Simulation summary

1. AgSnGeTe3 (P21/m): r²SCAN+rVV10 conventional cell volume 335.8 Å³, number of formula units Z 2, volume per atom 27.98 Å³
2. triclinic cobalt metaborate (CoB<sub>2</sub>O<sub>4</sub>) (P1): r²SCAN+U conventional cell volume (42 atoms) 385.1 Å³
3. orthorhombic TaMoRuCo (Pmmm): MACE-MPA-0 (machine-learned potential) conventional cell volume 58.27 Å³, number of formula units Z 1, volume per atom 14.57 Å³
4. cubic osmium monosilicide (OsSi) (Pm-3m): MS2 conventional cell volume 25.22 Å³, number of atoms in the cell 2
5. monoclinic stannane (SnH<sub>4</sub>) (C2/c): PET-OMat-S+D3(BJ) (machine-learned potential) conventional cell volume (Z = 4) 286.7 Å³
6. B11 TiAu: DFT-PBEsol conventional cell volume 65.59 Å³, number of atoms in the cell 4, volume per atom 16.40 Å³
7. rhombohedral Se<sub>4</sub>O<sub>9</sub> (R-3): rVV10 conventional cell volume (hexagonal axes) 1015 Å³, number of formula units Z 6
8. trigonal In<sub>2</sub>AlNSb<sub>2</sub> (P3m1): hybrid DFT (HSE06) conventional cell volume (Z = 1) 154.7 Å³